{"compound": "monoclinic Ta2Nb4Si3C3", "space_group": "C2/c, No. 15", "method": "DFT-r2SCAN", "product of resistivity and electron mean free path along the least favourable axis [×10⁻¹⁶ Ω m²]": 19.8}
{"compound": "trigonal Zr10Ge7", "space_group": "P-31m, No. 162", "method": "DFT-r2SCAN", "product of resistivity and electron mean free path along the least favourable axis [×10⁻¹⁶ Ω m²]": 45.4}
{"compound": "Sc2NiAs2", "space_group": "P63/mmc", "method": "DFT-r2SCAN", "product of resistivity and electron mean free path along the least favourable axis [×10⁻¹⁶ Ω m²]": 54.2}
{"compound": "BaPtIn3", "space_group": "P4/nmm", "method": "DFT-r2SCAN", "product of resistivity and electron mean free path along the least favourable axis [×10⁻¹⁶ Ω m²]": 40.3}